PET-OMat-S (machine-learned potential) run on La2ScGe2 (space group P4/mbm) finished: volume of the conventional unit cell = 263.4 Å³, number of formula units Z = 2, volume per atom = 26.34 Å³
MACE-MPA-0 (machine-learned potential) run on Sr3Sb2P (space group P-62m) finished: conventional cell volume (12 atoms) = 412.8 Å³
PET-OMAD-S (machine-learned potential) run on NbC (space group P63/mmc) finished: unit cell volume (4 atoms) = 43.79 Å³
r²SCAN run on Mg5In (space group Cm) finished: conventional cell volume (36 atoms) = 833.4 Å³
PET-MAD-S 1.6 (machine-learned potential) run on Sc2TaNbN4 (space group P-6m2) finished: volume of the conventional unit cell = 86.04 Å³, number of formula units Z = 1
HSE06 run on MoInO4 (space group P-3m1) finished: unit cell volume (Z = 2) = 224.5 Å³, volume per atom = 18.71 Å³
r2SCAN+U run on Ba3NiO4 (space group R-3) finished: volume of the unit cell (hexagonal axes) = 889.4 Å³, number of formula units Z = 6, volume per atom = 18.53 Å³
HSE06 run on LaScN2 (space group P63/mmc) finished: volume of the unit cell (8 atoms) = 113.8 Å³
PBE run on body-centered cubic silver phosphate finished: conventional cell volume = 226.9 Å³, number of atoms in the cell = 16, volume per atom = 14.18 Å³
PET-OMat-S (machine-learned potential) run on Mn2Ge (space group P63/mmc) finished: conventional cell volume = 77.76 Å³, number of formula units Z = 2
LDA run on HfSiO4 (space group I41/amd) finished: conventional cell volume (24 atoms) = 250.5 Å³, volume per atom = 10.44 Å³
PBE+D3(BJ) run on Ga2TeSe (space group P-3m1) finished: unit-cell volume = 216.9 Å³, number of formula units Z = 2
PBEsol run on lanthanum disilicide (space group P6/mmm) finished: unit cell volume (Z = 1) = 63.02 Å³
PBEsol run on Zr4GaAlC2 (space group P-6m2) finished: unit cell volume = 134.7 Å³, number of formula units Z = 1, volume per atom = 16.83 Å³
r²SCAN run on Sc3Au3ZnSn2 (space group Amm2) finished: unit cell volume = 358.8 Å³, number of formula units Z = 2, volume per atom = 19.94 Å³
SCAN run on Ca2HgNSb (space group P4/mmm) finished: cell volume V = 108.9 Å³, number of formula units Z = 1, volume per atom = 21.78 Å³
PBEsol run on Cr2InB2 (space group Cmmm) finished: volume of the conventional unit cell (10 atoms) = 105.6 Å³
PBEsol run on Li2TbTl (space group Fm-3m) finished: unit-cell volume = 309.6 Å³, number of formula units Z = 4, volume per atom = 19.35 Å³
HSE12s run on Sr2Cu2Al (space group Immm) finished: cell volume = 260.4 Å³, number of formula units Z = 2, volume per atom = 26.04 Å³
PET-OMat-S (machine-learned potential) run on RbAu4In6 (space group P-6m2) finished: cell volume = 270.5 Å³, number of formula units Z = 1
r²SCAN run on Ba3La2ZnPb3 (space group P63/mcm) finished: unit cell volume = 679.3 Å³, number of formula units Z = 2
vdW-DF2 run on Ca2SrBr6 (space group P-62m) finished: cell volume = 274.6 Å³, number of atoms in the cell = 9, volume per atom = 30.51 Å³
PBE run on In5GaN6 (space group Pm) finished: unit-cell volume (12 atoms) = 183.0 Å³
SevenNet-0 (machine-learned potential) run on cubic ScLaO3 finished: volume of the conventional unit cell = 67.77 Å³, number of formula units Z = 1
PET-MAD-S 1.6 (machine-learned potential) run on Au3As (space group Pm-3m) finished: cell volume (4 atoms) = 116.4 Å³, volume per atom = 29.09 Å³
PBEsol run on Ta5W3 (space group R32) finished: conventional cell volume (hexagonal axes, 24 atoms) = 414.0 Å³
r2SCAN+rVV10 run on FrKAuSb (space group P21/m) finished: cell volume (8 atoms) = 300.1 Å³
r²SCAN run on Sr3Sc2Cu2O5Se2 (space group I4/mmm) finished: unit-cell volume = 448.4 Å³, number of atoms in the cell = 28
PBE run on zinc-blende BP (space group F-43m) finished: volume of the unit cell (Z = 4) = 93.97 Å³, volume per atom = 11.75 Å³
r2SCAN+U run on BaCo2(PO4)2·H2O (space group C2) finished: volume of the conventional unit cell (Z = 2) = 376.3 Å³, volume per atom = 11.76 Å³
GFN1-xTB (tight binding) run on Mo2W2Se3S5 (space group Cm) (remark: doubtful: it relaxed to a cell whose proportions differ from the given one's by over 8%) finished: unit cell volume = 431.5 Å³, number of formula units Z = 2
PBEsol run on InAl2P2As (space group Imm2) finished: volume of the unit cell = 273.1 Å³, number of formula units Z = 2